DFT results

formula & symmetry & theory & result \\
\hline
LaMgIn & P-62m & r²SCAN & unit cell volume (Z = 3) 258.4 Å³ \\
Rh2PaP2 & P-3m1, no. 164 & r²SCAN & unit cell volume (5 atoms) 85.65 Å³ \\
Y3Cd4Al2 & C2/m & PET-OMat-S (machine-learned potential) & unit cell volume (18 atoms) 425.7 Å³ \\
AlRuVNb & F-43m, no. 216 & PBE & unit cell volume (Z = 4) 243.4 Å³ \\
MnTi2O4 & P41 & r2SCAN+U & unit cell volume 324.5 Å³; number of atoms in the cell 28 \\
C15 V2Ta & Fd-3m, no. 227 & PBE & unit cell volume (24 atoms) 364.7 Å³ \\
thallium bismuth selenide & Fd-3m, no. 227 & r²SCAN & unit cell volume (Z = 16) 1911 Å³ \\
PbSn3Se2S2 & P4/mmm, no. 123 & vdW-DF2 & unit cell volume (8 atoms) 246.7 Å³ \\
ZrHfN2 & C2/m, no. 12 & PET-OMat-S (machine-learned potential) & unit cell volume 285.5 Å³; number of atoms in the cell 24 \\
Mo2TiHfSi8 & P2, no. 3 & PBEsol & unit cell volume 168.0 Å³; number of atoms in the cell 12 \\
Y2FeGaC & P4/mmm & r²SCAN & unit cell volume 93.15 Å³; number of atoms in the cell 5 \\
SnTeSe4 & C2/m, no. 12 & r2SCAN+D3(BJ) & unit cell volume 323.2 Å³; number of atoms in the cell 12 \\
tetragonal calcium carbide & - & PBE & unit cell volume 96.46 Å³; number of atoms in the cell 6 \\
Os2TaY & Fm-3m, no. 225 & PBE & unit cell volume 282.7 Å³; number of formula units Z 4 \\
Tl4SSe & C2/m, no. 12 & rVV10 & unit cell volume (12 atoms) 387.4 Å³ \\
RuLa2 & I4/mcm, no. 140 & PBE & unit cell volume 334.7 Å³; number of atoms in the cell 12 \\
SnPt6Sb & Fm-3m, no. 225 & TPSS & unit cell volume 528.2 Å³; number of atoms in the cell 32 \\
Sn & Ia-3 & r2SCAN+rVV10 & unit cell volume 505.6 Å³; number of atoms in the cell 16; volume per atom 31.60 Å³ \\
In2PAs & Pm, no. 6 & PET-OMat-S (machine-learned potential) & unit cell volume 336.3 Å³; number of formula units Z 3 \\
C16H20N4O4 & P-1 & r2SCAN+rVV10 & unit cell volume 396.9 Å³; number of formula units Z 1; volume per atom 9.020 Å³ \\
rock-salt americium monotelluride & - & r2SCAN+rVV10 & unit cell volume 264.2 Å³; number of atoms in the cell 8 \\
Nb3B4 & Immm, no. 71 & SevenNet-0 (machine-learned potential) & unit cell volume (14 atoms) 148.4 Å³; volume per atom 10.60 Å³ \\
Sc6CP3 & P2_1/c, no. 14 & r²SCAN & unit cell volume 363.2 Å³; number of formula units Z 2 \\
In2AlSc4YN8 & Pm, no. 6 & PBE & unit cell volume 192.5 Å³; number of atoms in the cell 16 \\
double perovskite MoTiSr2O6 & Fm-3m, no. 225 & PBEsol & unit cell volume 482.1 Å³; number of formula units Z 4; volume per atom 12.05 Å³ \\
Ga2Al4Sb5P & P3m1 & r²SCAN & unit cell volume 332.8 Å³; number of atoms in the cell 12 \\
AlIn3PNSb2 & Pm, no. 6 & HSE12s & unit cell volume (Z = 1) 197.6 Å³ \\
Ta2NiSe5 & Cmcm & PBE+D3(BJ) & unit cell volume 679.3 Å³; number of atoms in the cell 32 \\
I3F & Cmc2_1, no. 36 & r2SCAN+D3(BJ) & unit cell volume (Z = 4) 577.7 Å³ \\
GaRuFeHf & I-4m2, no. 119 & r²SCAN & unit cell volume (8 atoms) 117.7 Å³ \\
zinc-blende InAs & F-43m & PET-OMAD-S+D3(BJ) (machine-learned potential) & unit cell volume (Z = 4) 219.1 Å³ \\
K2FeAlO4 & Pca21 & r2SCAN+U & unit cell volume 959.4 Å³; number of formula units Z 8 \\